Computed values

| Crystal | Symmetry | Method | Total magnetic moment [μB/formula unit] |
|---|---|---|---|
| SrCa₄O₅ | R3̄m, #166 | DFT-r2SCAN | 0.00 |